Calculated properties

At the r2SCAN+U level, infinite-layer CuCaO2 shows a field gradient Vzz (Ca) of -1.08 ×10²¹ V/m², a field gradient's asymmetry (Ca) of 0.00, a quadrupole coupling size (Ca) of 1.06 MHz, a highest NQR line (Ca) of 0.227 MHz, a field gradient Vzz (Cu) of -2.64 ×10²¹ V/m² and a field gradient's asymmetry (Cu) of 0.00.
At the r2SCAN+rVV10 level, TaAuTe5 (Cmcm) shows a field gradient Vzz (Ta) of -11.9 ×10²¹ V/m², a field gradient's asymmetry (Ta) of 0.27, a quadrupole coupling size (Ta) of 912 MHz and a highest NQR line (Ta) of 194 MHz.
At the r2SCAN level, Na4P2S6 (C2/m) shows a field gradient Vzz (P) of 0.49 ×10²¹ V/m² and a field gradient's asymmetry (P) of 0.90.
According to r2SCAN+rVV10, Y2CeRb2S6 (C2/m) has a field gradient Vzz (Rb) of -5.41 ×10²¹ V/m², a field gradient's asymmetry (Rb) of 0.04, a quadrupole coupling size (Rb) of 17.5 MHz, a highest NQR line (Rb) of 8.74 MHz, a field gradient Vzz (Ce) of 7.19 ×10²¹ V/m² and a field gradient's asymmetry (Ce) of 0.07.